monoclinic Sr₄Ir₂Ga₃ (C2/m, #12) was studied in DFT (r2SCAN), where its ΔEf equals -0.48 eV/atom.

Free carriers (electrons) in hexagonal Sr₃(BO₃)As (P6₃/mmc, #194) was studied in r2SCAN+SOC, where its maximum power factor per unit relaxation time (PF/τ) for Seebeck magnitudes ≥ 100 μV/K at 300 K equals 2.3 ×10¹⁰ W/(m K² s).

Within DFT (r2SCAN), hexagonal GdAgTl (P6̄m2, #187) is found to have a n(Gd 5d) per atom summed over filled states of 2.1, an EF-referenced center of mass of the occupied Gd 5d partial DOS of -2.07 eV, a n(Gd 4f) per atom summed over filled states of 7.0, an EF-referenced center of mass of the occupied Gd 4f partial DOS of -5.82 eV, a n(Ag 4d) per atom summed over filled states of 9.8 and an EF-referenced center of mass of the occupied Ag 4d partial DOS of -4.98 eV.

Within r2SCAN+rVV10 shifted to the HSE06 gap, trigonal CsTlThCl₆ (P3̄1c, #163) is found to have a long-wavelength refractive index of 1.75, a clamped-ion dielectric permittivity ε(∞) of 3.06, a refractive index at 589 nm of 1.78, a long-wavelength birefringence of 0.049, a birefringence value (Δn) at λ = 589 nm of 0.054 and a V-number of 31.

Within DFT (r2SCAN), tetragonal FeCo₂ (I4/mmm, #139) is found to have an on-site magnetic moment m_Fe of 2.99 μ_B and an on-site magnetic moment m_Co of 1.97 μ_B.

Within DFT (r2SCAN), tetragonal Mn₂Ni (I4₁/amd, #141) is found to have an unscreened plasma energy of the conduction electrons of 3.15 eV, a lowest principal unscreened plasma frequency of 1.85 eV, an energy of the lowest plasmon mode of 12.23 eV, an opaque-surface solar absorptance α_sol of 43 %, a visible light transmittance of a 10 nm film of 15 % and an energy width ΔE of the hyperbolic window of 0.00 eV.

Within DFT (LDA), orthorhombic BaI₂ (Pnma, #62) is found to have a ΔEf of -1.85 eV/atom. As measured, it has a formation enthalpy of -144 kcal/mol (PbCl2 type, 298 K).

Fr3Cu3Sb2 (R-3m) was studied in r2SCAN+rVV10, where its ΔEf equals -0.23 eV/atom.

orthorhombic ZrAsTe (Immm, #71) was studied in DFT (r2SCAN), where its atomic volume equals 24.1 Å³/atom.

Within MVS, Ni3AuSn2 (P63/mmc) (-0.75% biaxial strain in the (0001) plane) is found to have an electronic density of states near the Fermi level (within about 0.4 eV) of 0.497 states/eV per atom.

monoclinic CaY₂Po₄ (P2/m, #10) was studied in r2SCAN+rVV10 shifted to the HSE06 gap, where its calculated offset of the absorption onset above the band gap equals 1.29 eV, its direct absorption onset at α = 10 μm⁻¹ equals 2.35 eV, its direct absorption coefficient at 589 nm equals 0.18 per μm and its η_max of an ideal 0.5 μm thick solar cell (direct transitions only) equals 7.6 %.

Within DFT (r2SCAN), 2H-Au is found to have a reflectivity at 450 nm of 51 %, a reflectivity at 550 nm of 52 %, a reflectivity at 633 nm of 81 % and a reflectivity at 650 nm of 87 %.

cubic HgTe (F4̄3m, #216) was studied in MS2, where its ΔEf equals -0.16 eV/atom. In experiments on it, the formation enthalpy is -32.2 kJ/mol (cubic, 298 K).

YSi2NbO8 (I-4m2) was studied in revTPSS (remark: doubtful: it includes the strain energy of another functional's geometry), where its ΔEf equals -2.93 eV/atom.

Within r2SCAN+rVV10, tetragonal Eu₄AsSe₃ (I4/mmm, #139) is found to have a Fermi-level DOS projected onto Eu 5d orbitals (per eV per Eu atom) of 0.12, a Fermi-level DOS projected onto Eu 4f orbitals (per eV per Eu atom) of 2.05, a Fermi-level DOS projected onto As 4s orbitals (per eV per As atom) of 0.004, a Fermi-level DOS projected onto As 4p orbitals (per eV per As atom) of 0.28 and a Fermi-level DOS projected onto Se 4p orbitals (per eV per Se atom) of 0.094.

Within r2SCAN+rVV10, wurtzite CuI is found to have a Cu-projected ⟨ωph⟩ of 109 1/cm and an I-projected ⟨ωph⟩ of 103 1/cm.

Within r2SCAN+U, triclinic Co₃(SeO₃)₃·H₂O (P1̄, #2) is found to have a me* (DOS) of 19 mₑ, an effective density of states in the conduction band at 300 K of 2.1e+21 per cm³, a spacing of the two lowest conduction bands in the spin channel of the CBM of 0.02 eV, an effective mass of holes of 20 mₑ, a valence band DOS mass of 12 mₑ and a NV (300 K) of 1.1e+21 per cm³.

Within DFT (r2SCAN), triclinic Ba₆Cu₁₁F₃₄ (P1̄, #2) is found to have a single-crystal elastic constant C44 of 24.9 GPa, a single-crystal elastic constant C55 of 23.3 GPa, a single-crystal elastic constant C66 of 28.4 GPa, a single-crystal elastic constant C14 of -2.2 GPa, a single-crystal elastic constant C15 of 3.6 GPa and a single-crystal elastic constant C16 of -1.8 GPa.

orthorhombic Ti₂NbN₃ (Immm, #71) was studied in DFT (r2SCAN), where its DOS(EF) equals 0.42 per eV per atom.

monoclinic SbNS₂F₆ (C2/m, #12) (at 4 GPa) was studied in DFT (LDA), where its atomic volume equals 13.0 Å³/atom.

Interstitial Ar diffusion in zinc-blende GaAs (q = 0) was studied in hybrid DFT (HSE06), where its three-dimensional diffusion barrier equals 1.07 eV.

A N atom occupying a Se lattice site (N_Se) in orthorhombic BaYCuTe₂Se (Cmcm, #63) was studied in r2SCAN+rVV10 with HSE06 band edges, where its ε(0/1-) − Ev equals 0.03 eV and its Ec − ε(0/1-) equals 1.24 eV.

Within r2SCAN with HSE06 band edges, a vacancy on the La sublattice (V_La) in monoclinic La₄Al₂O₉ (P2₁/c, #14) (4e position (0.17, 0.63, 0.57), grown under conditions most conducive to this defect) (remark: further charges may be stable) is found to have a formation energy at the VBM for charge state +2 of 2.73 eV, a formation energy at the VBM for charge state +1 of 3.93 eV, a formation energy at the VBM for charge state 0 of 5.24 eV, a formation energy at the VBM for charge state -1 of 7.06 eV and a formation energy at the VBM for charge state -2 of 9.04 eV.

rhombohedral Ca₄MgTe₅ (R3̄m, #166) was studied in r2SCAN+rVV10, where its bulk-to-shear modulus ratio equals 1.59, its speed of sound (longitudinal) equals 4.23 km/s, its vt equals 2.47 km/s, its Debye sound velocity vD equals 2.74 km/s, its Debye temperature (ΘD) equals 261 K and its amorphous limit of the lattice thermal conductivity equals 0.52 W/m-K.

monoclinic Li₂Si₂O₅·10H₂O (C2, #5) was studied in the RPA on the volume (on r2SCAN's orbitals), where its volume in the random-phase approximation equals 7.87 Å³/atom.

A nanosheet of hexagonal ordered GaTe₀.₅S₀.₅ (P6₃mc, #186) (2-layer) was studied in rVV10, where its energy of cleavage equals 0.36 J/m2.

monoclinic Ag₅Au₂Zn₄ (C2/m, #12) was studied in DFT (r2SCAN), where its real part of the dielectric constant at a wavelength of 633 nm equals -18 and its absorptive part ε2 of the complex permittivity for 633 nm light equals 6.2.

orthorhombic YMgCrS₄ (Imma, #74) (T/K = 300) was studied in DFT (r2SCAN), where its frequency ω at which the normalized cumulative κL of 100 nm grains reaches 50% equals 69 1/cm and its frequency ω at which the normalized cumulative κL of 100 nm grains reaches 90% equals 199 1/cm.

scheelite HfGeO₄ was studied in r2SCAN+rVV10, where its ΔEf equals -2.90 eV/atom.

Within r2SCAN+rVV10, rhombohedral LaYAsTe (R3m, #160) is found to have a ΔEf of -1.84 eV/atom.

cubic Cu₃Co₃Te₂O₁₂ (I2₁3, #199) was studied in r2SCAN+U, where its E_hull equals 4 meV atom⁻¹, its theoretical density equals 6.14 g/cc and its formation energy with SOC equals -1.125 eV/atom.

Within DFT (r2SCAN), hexagonal Mg₂PtGe (P6₃/mmc, #194) is found to have a resistivity–mean free path product along the worst axis of 66.7 ×10⁻¹⁶ Ω m².